Simulation summary

Calculations on rhombohedral CuSbAsTe (R-3m) with r2SCAN+rVV10 yield an energy above the hull (EAH) of 29 meV per atom, an E_coh of 3.15 eV per atom, a density of states at the Fermi level of 0.36 per eV per atom, an unrenormalized Sommerfeld coefficient γ0 of 3.40 mJ/(mol K²), a ρ_calc of 6.22 g/cc and a formation enthalpy with spin-orbit coupling of -0.025 eV per atom. With r2SCAN, we obtain for cubic AgInGa (F-43m) an energy above the hull (EAH) of 68 meV per atom, an E_coh of 2.67 eV per atom, a density of states at the Fermi level of 0.33 per eV per atom, an unrenormalized Sommerfeld coefficient γ0 of 2.34 mJ/(mol K²) and a ρ_calc of 7.40 g/cc.